ScPdSb (100) [F-43m]/lead fluorobromide (001) [P4/nmm] heterojunction / r2SCAN+rVV10 with HSE06 band edges / valence band offset ΔEv (positive if lower in PbBrF) 3.57 eV / conduction band offset ΔEc (positive if lower in PbBrF) 0.706 eV
Fd-3m MgAl2O4(110) on P-4m2 InGaP2(100) [zincblende (110)], fit 2 / r2SCAN+rVV10 with HSE06 band edges / valence band offset ΔEv (positive if lower in InGaP2) -3.54 eV / conduction band offset ΔEc (positive if lower in InGaP2) 1.95 eV